- NbMn4Mo5 (P4/mmm): DFT (PBEsol) ΔEf 0.13 eV atom⁻¹
- Y3As2Bi (P-3m1), +0.8% biaxial strain in the (0001) plane: DFT (PBEsol) (remark: without LO-TO splitting) maximum zone-center phonon frequency (no LO-TO splitting) 197 1/cm
- BaCa₂(O₂)₃ (P1̄, No. 2): derived from HSE06, and from the study of self-trapping (r2SCAN, with the carrier's self-interaction removed), with any spin-orbit correction calculated band gap (including any spin-orbit correction) minus the self-trapped hole level depth 2.18 eV
- alpha-Ga₂O₃ (R3̄c, No. 167), +3% biaxial strain in the (10-10) plane: hybrid DFT (HSE06) calculated direct band gap 4.215 eV [observed: unstrained Ga2O3 (α (corundum), R-3c): smallest direct gap = 5.3 eV]